Computed values

## orthorhombic Co2N (dicobalt nitride) [Pnnm, No. 58], [001]–[100] shear strain: +1.8%
HSE06 results
frequency of the lowest Γ-point optical mode (negative values denote imaginary frequencies): 152.2 cm-1

## Ba2CuZn [R3m]
rVV10 results
frequency of the lowest Γ-point optical mode (negative values denote imaginary frequencies): 45.34 cm-1

## tetragonal In3AuAs4 [I-42m, No. 121]
HSE06 results
frequency of the lowest Γ-point optical mode (negative values denote imaginary frequencies): 45.56 cm-1

## LaFeNiSi2 [I-4m2]
HSE06 results
frequency of the lowest Γ-point optical mode (negative values denote imaginary frequencies): 158.5 cm-1